DFT results

tetragonal La$_5$TlTe$_4$ in I4/m | r²SCAN+rVV10 | principal EFG component V$_{zz}$ at the Tl site 8.65 ×10²¹ V/m² | (V$_{xx}$ − V$_{yy}$)/V$_{zz}$ at the Tl site 0.00 | principal EFG component V$_{zz}$ at the Te site 2.74 ×10²¹ V/m² | (V$_{xx}$ − V$_{yy}$)/V$_{zz}$ at the Te site 0.47
monoclinic TiAg$_3$F$_9$ in Cc | r2SCAN | net spin moment 0.0 Bohr magnetons per atom